crystal	symmetry	method	average volume per atom [Å³ per atom]
hexagonal RbAmTe2	P63/mmc, hexagonal	r²SCAN+rVV10	38.6
GeSbTe3	R3m	rVV10	31.8
rhombohedral zirconium disulfide	R-3m, rhombohedral	DFT (LDA)	21.7
monoclinic Ag2Cu2AsO6	C2/m, monoclinic	DFT (r2SCAN)	12.4